Simulation summary

Within TM, MoFe4Au in F-43m (+1% biaxial strain in the (001) plane) (remark: doubtful) is found to have a magnetic moment of 1.10 Bohr magnetons per atom.
Within DFT-r2SCAN, CoMnPt₆ in P4/mmm is found to have a magnetic moment of 0.00 Bohr magnetons per atom.
Within DFT-r2SCAN, Sc₂SnZr in P4/mmm is found to have a magnetic moment of 0.58 Bohr magnetons per atom.
Within DFT-r2SCAN, As₄MnRu in P2₁2₁2 is found to have a magnetic moment of 0.00 Bohr magnetons per atom.
Br₆CeMn in P3̄1m was studied in r2SCAN+U+rVV10, where its magnetic moment equals 0.62 Bohr magnetons per atom.
a (112̄0)-oriented Co₃Fe₂Pd₃ surface in P3m1 (4.0-Å-thick slab) was studied in DFT-PBEsol, where its magnetic moment equals 1.55 Bohr magnetons per atom.
AgF₆Mn in P1̄ was studied in DFT-HSE06 (remark: the magnetic order is undecided), where its magnetic moment equals 0.25 Bohr magnetons per atom.
Pd₂Te₃ in R3̄m was studied in DFT-r2SCAN, where its magnetic moment equals 0.00 Bohr magnetons per atom.
Within HSE12s, GaNiPt₂ in P4/mmm (applied [001]–[100] shear of +6.75%) (remark: doubtful: the cells may be in different spin or electronic states, so their differences needn't come from the stated change) is found to have a magnetic moment of 0.42 Bohr magnetons per atom.
Within SCAN+rVV10, Fe₃Pt₃V₂ in C222 (remark: doubtful) is found to have a magnetic moment of 0.70 Bohr magnetons per atom.
Within DFT-r2SCAN, AgCo₂Ru₂ in I4mm (using the Ru₂Co₂Cu cell parameters) is found to have a magnetic moment of 0.76 Bohr magnetons per atom.
Within DFT-HSE06, Fe2Si in P-3m1 (+1% biaxial strain in the (0001) plane, other dimensions held) is found to have a magnetic moment of 1.49 Bohr magnetons per atom.
Within TM, NiO₄P in I4₁md is found to have a magnetic moment of 0.17 Bohr magnetons per atom.
Within DFT-r2SCAN, Ir₂MnTh₂ in Immm is found to have a magnetic moment of 0.00 Bohr magnetons per atom.
wurtz-stannite CdLi₂S₄Sn was studied in r2SCAN+rVV10, where its magnetic moment equals 0.00 Bohr magnetons per atom.
Sr3Fe2O4Br2 in I4/mmm was studied in HSEsol, where its magnetic moment equals 0.73 Bohr magnetons per atom.
Cu₂S₄SrTi in P222₁ was studied in r2SCAN+rVV10, where its magnetic moment equals 0.00 Bohr magnetons per atom.
GdSnN in P4/nmm (at 2 GPa) was studied in DFT-r2SCAN, where its magnetic moment equals 2.19 Bohr magnetons per atom.
O₄SnV in I4₁md was studied in optB86b-vdW+U, where its magnetic moment equals 0.17 Bohr magnetons per atom.
Within r2SCAN+U, CaFePuO6 in P-31c is found to have a magnetic moment of 0.67 Bohr magnetons per atom.
Within DFT-r2SCAN, ScMn3C2 in Amm2 is found to have a magnetic moment of 1.14 Bohr magnetons per atom.
TiV3Sb2(PO4)6 in P1 was studied in r2SCAN+U, where its magnetic moment equals 0.19 Bohr magnetons per atom.
CsPbFe2Br8 in Cm was studied in r2SCAN+U+rVV10, where its magnetic moment equals 0.00 Bohr magnetons per atom.
Within DFT-r2SCAN, CuF₆Pd₂ in Pbca is found to have a magnetic moment of 0.00 Bohr magnetons per atom.
Al₁₂BaCd₄S₁₂Se₉ in Cm was studied in r2SCAN+rVV10, where its magnetic moment equals 0.00 Bohr magnetons per atom.
AlHf₃Mn₄ in R3̄m was studied in LAK, where its magnetic moment equals 1.33 Bohr magnetons per atom.
CaSn₂ in Cmcm was studied in r2SCAN+rVV10, where its magnetic moment equals 0.00 Bohr magnetons per atom.
ScPd15Pb4 in P4/mmm was studied in DFT-r2SCAN, where its magnetic moment equals 0.00 Bohr magnetons per atom.
Within DFT-r2SCAN, CoTi2N2 in P4/nmm is found to have a magnetic moment of 0.00 Bohr magnetons per atom.
a (1 0 0)-oriented CoIr₃ surface in Imm2 (4.0-Å-thick slab) was studied in HSE12s, where its magnetic moment equals 1.06 Bohr magnetons per atom.
Within DFT-r2SCAN, Mo2Ir3Co3 in Pm (+1.5% uniaxial strain along [100], other dimensions held) is found to have a magnetic moment of 0.44 Bohr magnetons per atom.
MnPt₂Sc in P4/mmm was studied in DFT-r2SCAN, where its magnetic moment equals 0.99 Bohr magnetons per atom.